Calculated properties

| formula | symmetry | functional | remark | absorption threshold for vertical transitions at α = 1 μm⁻¹ [eV] | calculated offset of the absorption onset above the band gap [eV] | absorption threshold for vertical transitions at α = 10 μm⁻¹ [eV] | optical absorption coefficient for vertical transitions at a wavelength of 589 nm [per μm] | ideal solar cell efficiency for a 0.5 μm thick absorber with direct absorption only [%] |
|---|---|---|---|---|---|---|---|---|
| CaTmInCl6 | P-31c | r²SCAN+rVV10 shifted to the HSE06 gap | 4f levels left out | 4.76 | 0.20 | 4.87 | 0.00 | 0.0 |
| CsSiF5 | Imm2, #44 | r²SCAN shifted to the HSE06 gap | - | 9.64 | 0.81 | 10.88 | 0.00 | 0.0 |
| KErP4O12 | P21, #4 | r²SCAN shifted to the HSE06 gap | 4f levels left out | 8.40 | 0.98 | 8.98 | 0.00 | 0.0 |
| MnHfO3 | R-3, #148 | r²SCAN+U shifted to the HSE06 gap | - | 5.07 | 0.28 | 5.18 | 0.00 | 0.0 |
| Rb4Y3ScS8 | R-3m, #166 | r²SCAN+rVV10 shifted to the HSE06 gap | - | 3.70 | 0.62 | 3.84 | 0.00 | 1.0 |
| Na2LiMgH5 | Cmc21, #36 | r²SCAN shifted to the HSE06 gap | - | 3.83 | 0.08 | 5.13 | 0.00 | 0.2 |
| RbSrScCl6 | P-31c, #163 | r²SCAN+rVV10 shifted to the HSE06 gap | - | 5.90 | 0.00 | 5.91 | 0.00 | 0.0 |
| EuAlF5 | Immm, #71 | r²SCAN shifted to the HSE06 gap | - | 4.27 | 1.07 | 4.51 | 0.00 | 0.1 |
| C4H8Cl2CuN2O4 | C2/c | r²SCAN+rVV10 shifted to the HSE06 gap | - | 3.34 | 0.16 | 3.40 | 0.00 | 1.6 |
| LiFeP2O7 | C2 | r²SCAN+U shifted to the HSE06 gap | - | 4.06 | 0.00 | 4.18 | 0.00 | 0.0 |
| C16H15BrCl3NO2 | P-1, #2 | r²SCAN+rVV10 shifted to the HSE06 gap | - | 2.91 | 0.05 | 4.47 | 0.00 | 3.8 |
| K2UO4 | I4/mmm | r²SCAN shifted to the HSE06 gap with spin–orbit coupling | - | 3.88 | 0.53 | 4.56 | 0.00 | 0.2 |